First-principles data

We ran DFT-r2SCAN on tetragonal Li₄Pt₂AlGe [P4̄m2, #115] and found that its DOS at the Fermi level (SOC included) is 0.32 per eV per atom.
When tetragonal Ca₂Pt₄Zn₃Ge [P4̄m2, #115] is calculated with DFT-r2SCAN, the DOS at the Fermi level (SOC included) is 0.34 per eV per atom.
We ran DFT-r2SCAN on Hf3NbZn4 [P4/mmm] and found that its DOS at the Fermi level (SOC included) is 0.23 per eV per atom and its cohesive energy including spin-orbit coupling is 3.95 eV per atom.
When monoclinic Ba₂Ir₂GaSn₃ [Cm, #8] is calculated with DFT-r2SCAN, the DOS at the Fermi level (SOC included) is 0.57 per eV per atom.
We ran r2SCAN+rVV10 on monoclinic Cr₃Te₄ and found that its DOS at the Fermi level (SOC included) is 0.32 per eV per atom.
When hexagonal Mg₃Ir₂CuIn₃ [P6̄2m, #189] is calculated with DFT-r2SCAN, the DOS at the Fermi level (SOC included) is 0.41 per eV per atom.
We ran DFT-r2SCAN on Ni4Rh3Ir4 [Immm] and found that its DOS at the Fermi level (SOC included) is 1.11 per eV per atom and its cohesive energy including spin-orbit coupling is 5.41 eV per atom.
When monoclinic Ba₂PdAu₂ [C2/m, #12] is calculated with DFT-r2SCAN, the DOS at the Fermi level (SOC included) is 0.47 per eV per atom.
When hexagonal TmRhSn [P6̄2m, #189] is calculated with DFT-r2SCAN, the DOS at the Fermi level (SOC included) is 0.53 per eV per atom.
We ran DFT-r2SCAN on tetragonal Ag₄SnSb [P4mm, #99] and found that its DOS at the Fermi level (SOC included) is 0.29 per eV per atom.
We ran DFT-r2SCAN on cubic HfTiFeCo [F4̄3m, #216] and found that its DOS at the Fermi level (SOC included) is 0.39 per eV per atom and its cohesive energy including spin-orbit coupling is 5.26 eV per atom.
We ran DFT-r2SCAN on Ti2Sn [I4/mmm] and found that its DOS at the Fermi level (SOC included) is 0.73 per eV per atom.
When cubic VWMoMn [F4̄3m, #216] is calculated with DFT-r2SCAN, the DOS at the Fermi level (SOC included) is 0.63 per eV per atom.
When BaCu2Sn2 [I4/mmm] is calculated with DFT-r2SCAN, the DOS at the Fermi level (SOC included) is 0.38 per eV per atom.
We ran DFT-r2SCAN on tetragonal Pd₃Bi [I4/mmm, #139] and found that its DOS at the Fermi level (SOC included) is 0.34 per eV per atom.
We ran DFT-r2SCAN on orthorhombic KFeUS₃ [Cmcm, #63] and found that its DOS at the Fermi level (SOC included) is 0.30 per eV per atom.
We ran DFT-r2SCAN on tetragonal Y₃FePt₁₂ [P4/mmm, #123] and found that its DOS at the Fermi level (SOC included) is 0.67 per eV per atom and its cohesive energy including spin-orbit coupling is 5.73 eV per atom.
We ran r2SCAN+rVV10 on tetragonal TlLa₅Te₄ [I4/m, #87] and found that its DOS at the Fermi level (SOC included) is 0.48 per eV per atom.
We ran DFT-r2SCAN on monoclinic ordered In₃.₅Ga₁.₅Sn [P2/m, #10] and found that its DOS at the Fermi level (SOC included) is 0.42 per eV per atom.
When orthorhombic IrInSn₃ [Pmma, #51] is calculated with DFT-r2SCAN, the DOS at the Fermi level (SOC included) is 0.44 per eV per atom.
We ran DFT-r2SCAN on monoclinic Cu₅Au₂Zn₅ [C2/m, #12] and found that its DOS at the Fermi level (SOC included) is 0.26 per eV per atom.
When CaIrGa [Pnma] is calculated with DFT-r2SCAN, the DOS at the Fermi level (SOC included) is 0.46 per eV per atom.
When monoclinic V₂RuPt₂ [C2/m, #12] is calculated with DFT-r2SCAN, the DOS at the Fermi level (SOC included) is 0.72 per eV per atom and the cohesive energy including spin-orbit coupling is 5.58 eV per atom.
When Ca3Hf2TiAs6 [C2/m] is calculated with DFT-r2SCAN, the DOS at the Fermi level (SOC included) is 0.15 per eV per atom.
We ran DFT-r2SCAN on orthorhombic SrPtAl₂ [Cmcm, #63] and found that its DOS at the Fermi level (SOC included) is 0.44 per eV per atom.
When orthorhombic TaW₂ [Cmcm, #63] is calculated with DFT-r2SCAN, the DOS at the Fermi level (SOC included) is 0.40 per eV per atom and the cohesive energy including spin-orbit coupling is 7.68 eV per atom.
We ran DFT-r2SCAN on monoclinic Pd₈Zn₂Bi [C2/m, #12] and found that its DOS at the Fermi level (SOC included) is 0.35 per eV per atom.
When rhombohedral Ni₂AuSn₂Sb₂ [R3̄m, #166] is calculated with DFT-r2SCAN, the DOS at the Fermi level (SOC included) is 0.45 per eV per atom.
We ran DFT-r2SCAN on orthorhombic La₂IrB₁₀ [Pbam, #55] and found that its DOS at the Fermi level (SOC included) is 0.16 per eV per atom and its cohesive energy including spin-orbit coupling is 6.52 eV per atom.
When rhombohedral ordered CsHg₁.₅Zn₀.₅F₆ [R3̄m, #166] is calculated with DFT-r2SCAN, the DOS at the Fermi level (SOC included) is 0.27 per eV per atom.
When orthorhombic Hf₆CrRu₅ [Immm, #71] is calculated with DFT-r2SCAN, the DOS at the Fermi level (SOC included) is 0.39 per eV per atom and the cohesive energy including spin-orbit coupling is 6.54 eV per atom.
When orthorhombic NaNiPuSe₃ [Cmcm, #63] is calculated with DFT-r2SCAN, the DOS at the Fermi level (SOC included) is 0.59 per eV per atom.